Within DFT-r2SCAN, the calcium chromium cobalt carbide Ca₄CrCo₂C₅ (C2/m) is found to have an unsigned quadrupole coupling constant (QCC) of Co of 82.3 MHz and a highest Co NQR frequency of 17.6 MHz.

Within DFT-HSE06, silicon-site potassium (KSi) in 4H-carborundum (site 2a at 0 0 0) is found to have a ZPL energy for hole capture by the -1 charge state of 1.70 eV, a reorganisation energy λ for hole capture by a centre of charge -1 of 0.21 eV, an avg. phonon energy (h⁺ capture at q = -1) of 88 meV, a Huang–Rhys factor (lower bound) for hole capture in the -1 charge state of 2.4, a classical barrier ΔEb for non-radiative hole capture in the -1 charge state of 2.61 eV and a free-to-bound emission peak (radiative hole capture, initial q = -1) of 1.49 eV.

the cesium potassium indium fluoride Cs₂KIn₃F₁₂ (R3̄m) was studied in DFT-HSE06, where its theoretical Eg (direct) equals 6.76 eV and its theoretical Eg^SOC equals 6.76 eV.

C₁₈H₁₀F₂N₂ (P2₁/c) was studied in rVV10, where its lowest zone-center optical phonon frequency (negative if imaginary) equals 16.65 cm^-1.

Within r²SCAN+rVV10, C₈H₈N₂O₄S₂ (P2₁/c) is found to have a ΔE(VB1–VB2) of 0.00 eV.

Within HISS, Ag2 Hg1 S3 Se1 Si1 (Cm) is found to have a band gap calculated with HISS of 1.79 eV and a theoretical HISS minimum direct gap minus fundamental gap of 0.17 eV.

An yttrium–vacancy defect pair (YSn–VSn) in α-stannous oxide (P4/nmm) was studied in DFT-HSE06, where its Eb (energy released on pairing) for EF at the VBM equals 0.71 eV, its Eb (energy released on pairing) for EF at midgap equals 0.71 eV, its Eb (energy released on pairing) for EF at the CBM equals 0.71 eV and its Eb (energy released on pairing) for neutral defects equals 1.32 eV.

the rubidium thorium sulfide Rb₂Th₂S₅ (Cmce) (at 600 K) was studied in r²SCAN+rVV10, where its median group speed of heat-carrying modes in the direction of best heat conduction equals 1.8 km s⁻¹ and its median phonon scattering time for heat-carrying modes in the direction of best heat conduction equals 5.9 ps.